Computed values

At the DFT-r2SCAN level, W3As2O12 (P31m) shows a net magnetization of 0.00 μB/atom.
According to r2SCAN+rVV10, cubic cesium tin iodide has a ΔHf of -1.04 eV atom⁻¹.
At the DFT-PBE level, MgAgAs (F-43m) shows a net magnetization of 0.00 μB/atom.
At the r2SCAN, from the optical spectrum level, the Mg-Cu-Sn compound Mg3Cu2Sn3 (No. 44) shows an intraband plasma energy ħω_p of 5.73 eV.
According to r2SCAN+rVV10, the (111) facet of antifluorite potassium hexachloroplatinate (No. 225) has an E_vac − E_VBM of 6.97 eV.
At the r2SCAN+rVV10 level, the Ta-Al compound TaAl (No. 221) shows a volume per atom of 16.4 Å^3/atom.
At the MACE-MPA-0 (machine-learned potential) level, IrOS (No. 65) shows a lowest zone-centre optic mode frequency (negative when imaginary) of -90.62 1/cm.
According to LAK, the lithium phosphide Li7P5 (No. 8) has a net magnetization of 0.00 μB/atom.
According to DFT-HSE06, the rubidium barium aluminum fluoride RbBaAlF6 (No. 156) has a calculated minimum direct band gap of 10.24 eV.
According to DFT-r2SCAN, Co2AsS3 (No. 4) has a largest site-resolved magnetic moment of 0.96 μB, a magnetization of 0.14 T, a modulus of the electron spin polarization P(EF) of 100 % and an energy of the lowest non-ferromagnetic order relative to the ferromagnetic state of 14 meV per magnetic atom.
At the DFT-r2SCAN level, the (0001) facet of tungsten mercury carbide W12HgC11 (No. 187) (another cut) shows a vacuum work function of 4.65 eV.
At the DFT-r2SCAN level, the lithium manganese scandium oxide Li3MnScO5 (No. 12) shows a largest site-resolved magnetic moment of 2.52 μB, a magnetization of 0.00 T and an energy of the lowest non-ferromagnetic order relative to the ferromagnetic state of -1 meV per magnetic atom.